{"formula": "V3SiC", "sg": "Cmcm, orthorhombic", "xc": "DFT (r2SCAN)", "mean linear thermal expansion (100 K) [ppm/K]": 2.7, "mean linear thermal expansion (200 K) [ppm/K]": 5.7, "mean linear thermal expansion (300 K) [ppm/K]": 7.1, "mean linear thermal expansion (400 K) [ppm/K]": 7.8, "mean linear thermal expansion (500 K) [ppm/K]": 8.2, "mean linear thermal expansion (700 K) [ppm/K]": 8.6}
{"formula": "alpha-Ti", "xc": "DFT (r2SCAN)", "mean linear thermal expansion (100 K) [ppm/K]": 4.0, "mean linear thermal expansion (200 K) [ppm/K]": 6.5, "mean linear thermal expansion (300 K) [ppm/K]": 7.3, "mean linear thermal expansion (400 K) [ppm/K]": 7.6, "mean linear thermal expansion (500 K) [ppm/K]": 7.8, "mean linear thermal expansion (700 K) [ppm/K]": 8.0, "experiment": "linear thermal expansion coefficient = 8.9 10⁻⁶/K (273 to 373 K)"}
{"formula": "GaIn3N4", "sg": "Cm, monoclinic", "xc": "DFT (r2SCAN)", "mean linear thermal expansion (200 K) [ppm/K]": 2.8, "mean linear thermal expansion (300 K) [ppm/K]": 4.2, "mean linear thermal expansion (400 K) [ppm/K]": 5.0, "mean linear thermal expansion (500 K) [ppm/K]": 5.4, "mean linear thermal expansion (700 K) [ppm/K]": 5.8, "mean linear thermal expansion (1000 K) [ppm/K]": 6.1}
{"formula": "HfGe2", "sg": "Cmcm", "xc": "DFT (r2SCAN)", "mean linear thermal expansion (1000 K) [ppm/K]": 10.9, "mean linear thermal expansion (1300 K) [ppm/K]": 11.0}
{"formula": "6H-perovskite ZnBa3Sb2O9", "xc": "DFT (r2SCAN)", "mean linear thermal expansion (100 K) [ppm/K]": 8.8, "mean linear thermal expansion (200 K) [ppm/K]": 11.7, "mean linear thermal expansion (300 K) [ppm/K]": 12.9, "mean linear thermal expansion (400 K) [ppm/K]": 13.5, "mean linear thermal expansion (500 K) [ppm/K]": 13.9, "mean linear thermal expansion (700 K) [ppm/K]": 14.2}
{"formula": "YGe3", "sg": "Cmcm, orthorhombic", "xc": "DFT (r2SCAN)", "mean linear thermal expansion (100 K) [ppm/K]": 13.7, "mean linear thermal expansion (200 K) [ppm/K]": 16.5, "mean linear thermal expansion (300 K) [ppm/K]": 17.2, "mean linear thermal expansion (400 K) [ppm/K]": 17.5, "mean linear thermal expansion (500 K) [ppm/K]": 17.7}
{"formula": "Pd2YSi2", "sg": "I4/mmm, tetragonal", "xc": "DFT (r2SCAN)", "mean linear thermal expansion (1000 K) [ppm/K]": 11.4}
{"formula": "Nb3AsTe3", "sg": "P6_3/m, hexagonal", "xc": "DFT (r2SCAN)", "mean linear thermal expansion (1000 K) [ppm/K]": 11.5}
{"formula": "ScNiSr3O6", "sg": "C2/c, monoclinic", "xc": "r2SCAN+U", "mean linear thermal expansion (1000 K) [ppm/K]": 13.5}
{"formula": "orthorhombic ZrCaO3", "sg": "Pnma, orthorhombic", "xc": "DFT (r2SCAN)", "mean linear thermal expansion (1000 K) [ppm/K]": 10.0, "mean linear thermal expansion (1300 K) [ppm/K]": 10.1}
{"formula": "8H-SiC", "sg": "P6_3mc, hexagonal", "xc": "DFT (r2SCAN)", "mean linear thermal expansion (100 K) [ppm/K]": 0.2, "mean linear thermal expansion (200 K) [ppm/K]": 1.2, "mean linear thermal expansion (300 K) [ppm/K]": 2.4, "mean linear thermal expansion (400 K) [ppm/K]": 3.3, "mean linear thermal expansion (500 K) [ppm/K]": 3.9, "mean linear thermal expansion (700 K) [ppm/K]": 4.6, "experiment": "SiC (phase not stated): linear thermal expansion coefficient = 4 10⁻⁶/K (reinforcement)"}
{"formula": "Al5Co2", "sg": "P6_3/mmc, hexagonal", "xc": "DFT (r2SCAN)", "mean linear thermal expansion (100 K) [ppm/K]": 4.1, "mean linear thermal expansion (200 K) [ppm/K]": 8.1, "mean linear thermal expansion (300 K) [ppm/K]": 9.5, "mean linear thermal expansion (400 K) [ppm/K]": 10.1, "mean linear thermal expansion (500 K) [ppm/K]": 10.4, "mean linear thermal expansion (700 K) [ppm/K]": 10.7}